DFT results

rhombohedral Al₂YScO₆ (R32, rhombohedral) was studied in SevenNet-l3i5 (machine-learned potential), where its unit cell volume (hexagonal axes) equals 302.0 Å³, its number of formula units Z equals 3 and its volume per atom equals 10.07 Å³.